Task: estimate the r2SCAN+U result for RaCoF$_4$ (#4).
Answer: energy above the hull (EAH) 0.0 meV/atom, ρ$_{calc}$ 6.45 g/cm³ and formation energy with SOC -3.247 eV atom⁻¹

Q: What does r2SCAN+SOC give for a carbon-for-nitrogen substitution (next to 6 Mo) in TiMoAlN (#164) (substitution level 1/8)?
A: The density of states N(E) averaged over approximately E$_F$ ± 0.4 eV is 0.541 states/eV per atom.

Task: estimate the r2SCAN+rVV10 with HSE06 band edges result for Pm$\bar{3}$m LaAlO$_3$(110)/P2$_1$/m Bi$_2$In$_4$S$_9$(101), coincidence cell 3.
Answer: VBO (LaAlO$_3$ − Bi$_2$In$_4$S$_9$) -1.01 eV and CBO (LaAlO$_3$ − Bi$_2$In$_4$S$_9$) 1.56 eV

Q: What does HSE06 give for a tantalum-on-lithium antisite in β-Li$_3$TaO$_4$ (8f site at (0.04, 0.1, 0.13))?
A: The ε(2+/4+) − E$_v$ is 3.93 eV, the E$_c$ − ε(2+/4+) is 2.28 eV, the ε(+/2+) − E$_v$ is 4.44 eV, the E$_c$ − ε(+/2+) is 1.77 eV, the ε(0/+) − E$_v$ is 4.64 eV and the E$_c$ − ε(0/+) is 1.57 eV.

Q: What does r2SCAN give for MgPdF$_6$ (#163) (T = 600 K)?
A: The lattice thermal conductivity κ$_L$ in the a direction is 3.3 W m⁻¹ K⁻¹, the κ$_{ph}$ ∥ b is 3.3 W m⁻¹ K⁻¹ and the lattice thermal conductivity along [001] is 4.7 W m⁻¹ K⁻¹.

Q: What does r2SCAN+rVV10 give for P6$_3$/m Nb$_3$Te$_4$(10$\bar{1}$0) deposited on R$\bar{3}$c PrAlO$_3$(10$\bar{1}$4) (remark: this method failed a lab check: work of separation)?
A: The work of interfacial separation is 1.01 J m-2.

Q: What does Boltzmann equation in r2SCAN+U give for Cr$_3$Ta$_8$O$_{24}$ (#10) (temperature: 300) (remark: without scattering by electrons or spins; metallic, and in good metals electrons carry most of the heat; the lattice part leaves out scattering by electrons, so may be too high)?
A: The κ$_l$,avg at T = 300 K from r²SCAN+U is 6.17 W m⁻¹ K⁻¹, the r2SCAN+U BTE phonon thermal conductivity κ$_{ph}$ in the direction of poorest heat conduction at 300 K is 5.57 W m⁻¹ K⁻¹ and the r2SCAN+U Boltzmann-transport phonon thermal conductivity anisotropy factor (highest/lowest direction) at T = 300 K is 1.23.

Task: estimate the r2SCAN+rVV10 result for RbSbS2 (P-1).
Answer: B/G ratio 1.80, longitudinal speed of sound 3.12 km/s, shear wave velocity 1.77 km/s, mean sound speed 1.96 km/s, Θ$_D$ 190 K and κ$_{ph}$,min 0.39 W m⁻¹ K⁻¹

Task: estimate the r2SCAN result for CdZn$_2$O$_3$ (#9).
Answer: orientationally averaged static dielectric constant ε(0) 10.6, average polar phonon energy 63 meV and average phonon energy 37 meV

Q: What does r2SCAN give for Ca$_5$Mg$_2$Zn (#55)?
A: The worst-axis resistivity scaling figure of merit ρ$_0$ × λ is 24.5 ×10⁻¹⁶ Ω m².

Q: What does r2SCAN+rVV10 give for Rb$_2$CaUSe$_4$ (#10)?
A: The unsigned on-site spin magnetic moment (U, w/ SOC) is 1.88 μB and the spin contribution to the total magnetic moment with SOC is 1.91 μB per formula unit.

Task: estimate the r2SCAN+rVV10 result for Fd$\bar{3}$m LuIr$_2$(100) deposited on Pm$\bar{3}$m K$_3$OI(100).
Answer: closest atomic contact across the interface 2.04 Å and dipole-induced potential shift at the interface 2.73 eV

Task: estimate the r2SCAN+rVV10 result for Rb$_2$InBr$_3$ (#15).
Answer: average Rb Bader charge 0.84 e, average In Bader charge 0.68 e and average Br Bader charge -0.79 e

Task: estimate the r2SCAN result for CaB$_5$O$_7$F$_3$ (#36).
Answer: Kurtz–Perry effective second-harmonic generation coefficient d$_{KP}$ 0.77 pm/V, maximum SHG coefficient d for parallel pump and harmonic polarizations 1.15 pm/V and Miller's ratio 0.307 pm/V

Task: estimate the r2SCAN+U shifted to the HSE06 gap result for FeCrF$_5$ (#2).
Answer: refractive index at 589 nm at 42° to the c axis 1.56, 589 nm refractive index along an indicatrix axis inclined at 35° to a 1.59 and n (λ = 589 nm, E at 27° to b) 1.60

Task: estimate the r2SCAN+rVV10 result for KHgTlSe (#216).
Answer: energy above the hull (EAH) 60 meV/atom, energy of cohesion 2.28 eV atom⁻¹, ρ$_{calc}$ 7.51 g/cm³ and formation energy with SOC -0.563 eV atom⁻¹